Calculated properties

CoFe3S6 (space group R-3) by PET-OMat-S (machine-learned potential) => unit-cell volume (hexagonal axes) 436.2 Å³, number of atoms in the cell 30, volume per atom 14.54 Å³
strontium magnesium tungstate (Sr2MgWO6) (space group P4/mbm) by DFT (PBEsol) => unit-cell volume 251.2 Å³, number of atoms in the cell 20, volume per atom 12.56 Å³
ordered Cd0.8Zn0.2S (space group I-4) by HSE06 hybrid DFT => unit-cell volume 485.2 Å³, number of atoms in the cell 20
WC-type ZrSe by GFN1-xTB (tight binding) => unit-cell volume 44.25 Å³, number of formula units Z 1
BiRbS2 (space group R-3m) by DFT (PBE) => unit-cell volume (hexagonal axes) 353.9 Å³, number of atoms in the cell 12
SnTi4GeAs2Te4 (space group I-42m) by DFT-LDA => unit-cell volume 467.7 Å³, number of formula units Z 2, volume per atom 19.49 Å³
Nb2TaTiC4 (space group P4/mmm) by r2SCAN meta-GGA => unit-cell volume 87.69 Å³, number of atoms in the cell 8, volume per atom 10.96 Å³
TaWMoAs3 (space group P-6m2) by PET-OMAD-S (machine-learned potential) => unit-cell volume (12 atoms) 194.4 Å³
wurtzite AlSb (space group P63mc) by DFT (PBE) => unit-cell volume (4 atoms) 120.2 Å³
NaGeSbO5 (space group C2/c) by r2SCAN+rVV10 => unit-cell volume 390.7 Å³, number of formula units Z 4
KO (space group P-6m2) by DFT (PBEsol) => unit-cell volume 72.53 Å³, number of atoms in the cell 4
CuSrGe (space group P-6m2) by r2SCAN+SOC => unit-cell volume (3 atoms) 70.09 Å³, volume per atom 23.36 Å³
SnIn2S (space group Fdd2) by r2SCAN meta-GGA => unit-cell volume 994.8 Å³, number of atoms in the cell 32
CuF2 (space group Cmmm) by r2SCAN meta-GGA => unit-cell volume 71.64 Å³, number of atoms in the cell 6
BaBePO4F (space group Cc) by r2SCAN meta-GGA => unit-cell volume 398.4 Å³, number of formula units Z 4
Ag2Cs3Cl3IBr (space group I-4m2) by DFT (PBEsol) => unit-cell volume 745.1 Å³, number of formula units Z 2, volume per atom 37.25 Å³